DFT results

trigonal hafnium(IV) telluride [P3̄m1]
functional: r2SCAN+rVV10
unit cell volume: 92.42 Å³
number of formula units Z: 1

monoclinic Zn₃HgCd₄Te₈ [C2]
functional: Stillinger-Weber (force field)
unit cell volume: 1016 Å³
number of formula units Z: 2